Simulation summary

Task: estimate the r²SCAN result for TaNb2W3 [P4/mmm].
Answer: width of the hyperbolic frequency range 0.00 eV and mean imaginary part of the interband dielectric function from 800 to 2500 nm 24

Q: What does r²SCAN give for LaRh2Sn [Pmmn, orthorhombic]?
A: The width of the hyperbolic frequency range is 0.05 eV and the mean imaginary part of the interband dielectric function from 800 to 2500 nm is 35.